Calculated properties

Compound & Space group & Theory & Result \\
\hline
MgGeTe2 & R-3m, #166 & r²SCAN+rVV10 & conventional cell volume (hexagonal axes, Z = 3) 317.5 Å³; volume per atom 26.46 Å³ \\
Sr2CaTi2O7 & I4mm & MACE-MPA-0 (machine-learned potential) & unit cell volume (24 atoms) 310.3 Å³; volume per atom 12.93 Å³ \\
ScMoRh6 & P4/mmm, #123 & r2SCAN & conventional cell volume 114.9 Å³; number of formula units Z 1; volume per atom 14.36 Å³ \\
Li2AuSn & F-43m, #216 & LDA & volume of the unit cell (16 atoms) 257.4 Å³; volume per atom 16.09 Å³ \\